With r2SCAN+U, we obtain for LiNiCr(PO4)2 (Cm) a volume of the conventional unit cell (26 atoms) of 259.2 Å³.

Calculations on YInF6 (R-3) with LDA (remark: doubtful: it relaxed to a cell whose proportions differ from the given one's by over 8%) yield a unit cell volume (hexagonal axes, Z = 3) of 332.5 Å³ and a volume per atom of 13.85 Å³.

With r²SCAN, we obtain for SrGdTiVO6 (P2_1) a unit-cell volume (20 atoms) of 232.8 Å³.

Calculations on ZrSSe (I2_12_12_1) with GGA-PBE yield a unit-cell volume (Z = 4) of 420.5 Å³ and a volume per atom of 35.04 Å³.